Calculated properties

| Crystal | Symmetry | Theory | Remark | Highest zone-center phonon [cm-1] | lab value |
|---|---|---|---|---|---|
| Sb2Te3 | #109 | GGA-PBEsol | without LO-TO splitting | 167 | Sb2Te3 (rhombohedral): highest zone-centre phonon = 165 cm⁻¹ (A1g mode) |